DFT results

- NaLuS<sub>2</sub> (sodium lutetium sulfide) (R-3m): PBE calculated energy gap 2.32 eV
- CdIn2Se4 (I-42m): r²SCAN+rVV10 basal-plane hole effective mass 0.67 mₑ, effective hole mass along the crystallographic c axis 1.0 mₑ
- InN (F-43m), interstitial N, in equilibrium with the phases into which the crystal would decompose: r²SCAN with HSE06 band edges (remark: further charges may be stable) formation energy ΔE<sub>f</sub> with the Fermi level at the center of the bandgap 2.22 eV
- Y-Pt-Ga compound YPtGa<sub>2</sub> (Cmcm): r2SCAN single-crystal elastic constant C44 66.5 GPa, single-crystal elastic constant C55 90.1 GPa, single-crystal elastic constant C66 51.2 GPa
- CuInSe<sub>2</sub> (copper indium selenide) (P3m1): r²SCAN+rVV10 reflectivity (450 nm) 31 %, reflectivity (550 nm) 33 %, reflectivity (633 nm) 31 %, reflectivity (650 nm) 30 %
- NaTlO<sub>2</sub> (sodium thallium oxide) (R-3m): r2SCAN energy above hull (E<sub>hull</sub>) 0.0 meV/atom, cohesive energy (E<sub>coh</sub>) 3.42 eV per atom, volumetric mass density 8.02 g/cc, formation enthalpy with spin-orbit coupling -1.189 eV per atom
- PbB<sub>2</sub>O<sub>3</sub>F<sub>2</sub> (P31m): r2SCAN (remark: signs depend on the cell's orientation) ionic part of the EO coefficient r<sub>33</sub> 5.96 pm/V, ionic part of the EO coefficient r<sub>13</sub> 1.70 pm/V, ionic part of the EO coefficient r<sub>11</sub> -0.27 pm/V, ionic part of the EO coefficient r<sub>51</sub> 1.10 pm/V
- C<sub>8</sub>H<sub>17</sub>B<sub>10</sub>NO (P2<sub>1</sub>): r²SCAN+rVV10 single-crystal elastic constant C44 5.1 GPa, single-crystal elastic constant C55 3.3 GPa, single-crystal elastic constant C66 7.7 GPa, single-crystal elastic constant C15 -0.6 GPa, single-crystal elastic constant C25 -0.2 GPa, single-crystal elastic constant C35 0.7 GPa
- Gd<sub>3</sub>MnGaS<sub>7</sub> (gadolinium manganese gallium sulfide) (P6<sub>3</sub>): r2SCAN root mean square atomic displacement (S, ∥ c, 298 K) 0.089 Å, rms displacement of S perpendicular to c at 298 K 0.090 Å
- K<sub>2</sub>Zr(IO<sub>3</sub>)<sub>6</sub> (R-3), temp. 300 K: r2SCAN median MFP of heat-carrying phonons 10 nm, median group velocity v<sub>g</sub> of the heat carriers 1.9 km s⁻¹, median lifetime of heat-carrying phonons 4.8 ps
- Sr3Si2P4 (C2/c), electrons: r²SCAN with spin–orbit coupling absolute Seebeck coefficient S(T = 300 K) at doping level N = 1e+20 cm⁻³ -89 μV K⁻¹, absolute Seebeck coefficient S(T = 300 K) at doping level N = 1e+21 cm⁻³ -36 μV K⁻¹
- SmCrO<sub>4</sub> (samarium chromium oxide) (I4<sub>1</sub>22): r²SCAN+U and HSE06 static relative permittivity 12.3
- Pd-Au-In compound PdAu<sub>3</sub>In<sub>2</sub> (C2/m): r2SCAN intraband plasma frequency 5.70 eV, Fermi-surface rms average of v<sub>F</sub> 9.01 ×10⁵ m/s, resistivity–mean free path product (ρλ) 14.5 ×10⁻¹⁶ Ω m², lowest plasma frequency ω<sub>p</sub> 4.89 eV, ω<sub>p</sub>,max 6.19 eV, ρλ along the most favorable axis 12.7 ×10⁻¹⁶ Ω m²
- IrCuGaAl (Cmme): r2SCAN interband imaginary permittivity ε″ at 0.5 eV 0.12, interband imaginary permittivity ε″ at 0.75 eV 2.0, interband imaginary permittivity ε″ at 1 eV 4.7, interband imaginary permittivity ε″ at 1.25 eV 11, interband imaginary permittivity ε″ at 1.5 eV 16, interband imaginary permittivity ε″ at 2 eV 26
- HoScS3 (Pnma), at 600 K: r2SCAN κ<sub>L</sub>,a 1.2 W/m·K, κ<sub>ph</sub> ∥ b 1.1 W/m·K, lattice thermal conductivity κ<sub>l</sub> in the c direction 0.97 W/m·K
- Li<sub>3</sub>(SO<sub>3</sub>)(OH) (P2<sub>1</sub>/m): r²SCAN with spin–orbit coupling magnitude of the valence-band spin splitting 0.00 meV, α (VB spin splitting) 0.00 eV Å, spin-orbit-induced spin splitting in the conduction band 0.00 meV, spin-splitting parameter α of the conduction band 0.00 eV Å